Calculated properties

Formula, Symmetry, Functional, DOS at EF [per eV per atom]
CaCrGe3, P6_3/mmc, DFT (r2SCAN), 0.070
B2 MgAg, Pm-3m, DFT (r2SCAN), 0.27
HfNb6Mo2, C2/m, DFT (r2SCAN), 1.07
Ti3Ta, Cmcm, DFT (r2SCAN), 1.10